Calculated properties

When Sr3MnGe2O9 (P-3m1) is calculated with HSE06, the calculated bandgap energy is 2.06 eV.
When CaY2S4 (I-4m2, #119) is calculated with HSE06, the calculated bandgap energy is 1.63 eV.
We ran RS-DDH on SrCaO2 (P4/mmm, #123) (3 + 3 superlattice) and found that its calculated bandgap energy is 5.72 eV.
We ran HSE06 on MgGa2TeSe3 (P1) and found that its calculated bandgap energy is 2.63 eV.
We ran HISS on the (10-10) surface of ScAl5N6 (P31m) (14.3 Å film) and found that its calculated bandgap energy is 4.98 eV.
When ZrSb (P63/mmc, #194) is calculated with r²SCAN, the calculated bandgap energy is 0.00 eV.
We ran HSE06 on K2NaScAs2 (Ibam, #72) and found that its calculated bandgap energy is 1.91 eV.
When FePtCu2 (Pmm2) is calculated with HSE06, the calculated bandgap energy is 0.00 eV.